First-principles data

When a Ge-on-Cd antisite in monoclinic As3 Cd2 Ge2 P1 (space group C2) is calculated with r2SCAN+rVV10 with HSE06 band edges (remark: further charges may be stable), the unpaired electrons (charge +2) is 0.00, the unpaired electrons (charge +1) is 1 and the unpaired electrons (charge 0) is 0.00. We ran r2SCAN with HSE06 band edges on Ti on Nb's site in LiNb3O8 (space group Cmcm) (site 4c at 0 0.26 0.25) and found that its unpaired electrons (charge +2) is 1, its unpaired electrons (charge +1) is 0.00 and its unpaired electrons (charge -1) is 0.00. We ran r2SCAN with HSE06 band edges on Cr incorporated on the Sc sublattice in monoclinic Al7 N8 Sc1 (space group Cm) and found that its unpaired electrons (charge +3) is 0.00, its unpaired electrons (charge +2) is 1, its unpaired electrons (charge +1) is 2, its unpaired electrons (charge 0) is 3, its unpaired electrons (charge -1) is 4 and its unpaired electrons (charge -2) is 5. When an In vacancy in cubic Al1 As8 In7 (space group F-43m) (Wyckoff position 4a (0, 0, 0)) is calculated with r2SCAN+rVV10 with HSE06 band edges (remark: further charges may be stable), the unpaired electrons (charge +1) is 0.00, the unpaired electrons (charge -2) is 1 and the unpaired electrons (charge -3) is 0.00. We ran r2SCAN+rVV10 with HSE06 band edges on P incorporated on the Si sublattice in stannite-type Cu2ZnSiTe4 and found that its unpaired electrons (charge +1) is 0.00, its unpaired electrons (charge 0) is 1 and its unpaired electrons (charge -1) is 0.00. We ran r2SCAN with HSE06 band edges on Si incorporated on the As sublattice in rhombohedral As1 F6 K1 (space group R-3m) (remark: further charges may be stable) and found that its unpaired electrons (charge 0) is 1 and its unpaired electrons (charge -1) is 0.00. When H vacancy in LaHPo (space group P-6m2) is calculated with r2SCAN with HSE06 band edges, the unpaired electrons (charge +1) is 0.00 and the unpaired electrons (charge 0) is 1. We ran r2SCAN with HSE06 band edges on Hf incorporated on the Sc sublattice in triclinic Au3 O6 Sc1 (space group P-1) (remark: further charges may be stable) and found that its unpaired electrons (charge +1) is 0.00 and its unpaired electrons (charge 0) is 1. We ran r2SCAN with HSE06 band edges on the Sr self-interstitial in tetragonal O4 Sr1 W1 (space group P4/nbm) (remark: further charges may be stable) and found that its unpaired electrons (charge +2) is 0.00 and its unpaired electrons (charge +1) is 1. When a Cu vacancy in 3R-CuInO2 is calculated with r2SCAN with HSE06 band edges, the unpaired electrons (charge 0) is 1 and the unpaired electrons (charge -1) is 0.00. We ran r2SCAN with HSE06 band edges on O vacancy in ZrP2O7 (space group Pnnm) (site 8h at 0.2 0.93 0.27) (remark: further charges may be stable; The perfect crystal gains by a distortion that a defect or a carrier set off in another calculation, so it is probably unstable at 0 K, and these numbers are for the undistorted form) and found that its unpaired electrons (charge +2) is 0.00, its unpaired electrons (charge +1) is 1, its unpaired electrons (charge 0) is 0.00, its unpaired electrons (charge -1) is 1 and its unpaired electrons (charge -2) is 0.00. We ran r2SCAN with HSE06 band edges on a Si vacancy in wurtz-stannite Li2CdSiS4 (remark: further charges may be stable) and found that its unpaired electrons (charge +2) is 0.00, its unpaired electrons (charge +1) is 1, its unpaired electrons (charge 0) is 0.00, its unpaired electrons (charge -2) is 0.00 and its unpaired electrons (charge -4) is 0.00. When N incorporated on the O sublattice in orthorhombic Lu2 O6 W1 (space group P2_12_12_1) (Wyckoff position 4a (0.18, 0.64, 0.82)) is calculated with r2SCAN with HSE06 band edges (remark: further charges may be stable), the unpaired electrons (charge +3) is 2, the unpaired electrons (charge +2) is 1, the unpaired electrons (charge +1) is 0.00, the unpaired electrons (charge 0) is 1 and the unpaired electrons (charge -1) is 0.00. We ran r2SCAN with HSE06 band edges on Cr on Mg's site in BaMgAsF (space group P4/nmm) and found that its unpaired electrons (charge +2) is 2, its unpaired electrons (charge +1) is 3, its unpaired electrons (charge 0) is 4 and its unpaired electrons (charge -1) is 5. We ran r2SCAN with HSE06 band edges on F incorporated on the O sublattice in triclinic Al3 Ga1 O6 (space group P-1) (Wyckoff position 2i (0.12, 0.83, 0.67)) (remark: further charges may be stable) and found that its unpaired electrons (charge +1) is 0.00 and its unpaired electrons (charge 0) is 1. When interstitial H in CsNaTiO3 (space group Cmcm) is calculated with r2SCAN with HSE06 band edges, the unpaired electrons (charge +1) is 0.00, the unpaired electrons (charge 0) is 1 and the unpaired electrons (charge -1) is 0.00. We ran r2SCAN+rVV10 with HSE06 band edges on Br incorporated on the Se sublattice in orthorhombic Ba1 Ga2 Se4 (space group Cccm) (8l site at (0.24, 0.91, 0)) and found that its unpaired electrons (charge +1) is 0.00, its unpaired electrons (charge 0) is 1 and its unpaired electrons (charge -1) is 0.00. When Pb incorporated on the Bi sublattice in high-temperature monoclinic BiPO4 is calculated with r2SCAN with HSE06 band edges, the unpaired electrons (charge +1) is 0.00, the unpaired electrons (charge 0) is 1 and the unpaired electrons (charge -1) is 0.00. When a Se-on-Ga antisite in chalcopyrite AgGaSe2 (space group I-42d) is calculated with r2SCAN with HSE06 band edges, the unpaired electrons (charge +1) is 0.00, the unpaired electrons (charge 0) is 1 and the unpaired electrons (charge -1) is 0.00. When Mg incorporated on the Ga sublattice in orthorhombic Ga1 N1 O2 Zn2 (space group Cmc2_1) is calculated with r2SCAN with HSE06 band edges, the unpaired electrons (charge 0) is 1 and the unpaired electrons (charge -1) is 0.00. When Zr incorporated on the Sc sublattice in orthorhombic O4 Sc1 Ta1 (space group Pnc2) is calculated with r2SCAN with HSE06 band edges (remark: further charges may be stable), the unpaired electrons (charge +1) is 0.00 and the unpaired electrons (charge 0) is 1. When the O self-interstitial in triclinic Cu2 O4 W1 (space group P-1) is calculated with r2SCAN with HSE06 band edges (remark: further charges may be stable), the unpaired electrons (charge -1) is 1 and the unpaired electrons (charge -2) is 0.00. When Ba on Rb's site in rock-salt RbH (space group Fm-3m) is calculated with r2SCAN+rVV10 with HSE06 band edges (remark: further charges may be stable), the unpaired electrons (charge +1) is 0.00 and the unpaired electrons (charge 0) is 1. When N incorporated on the O sublattice in rhombohedral Li8 O6 Pb1 (space group R-3) is calculated with r2SCAN with HSE06 band edges (remark: further charges may be stable), the unpaired electrons (charge +3) is 0.00, the unpaired electrons (charge +1) is 2, the unpaired electrons (charge 0) is 1 and the unpaired electrons (charge -1) is 0.00.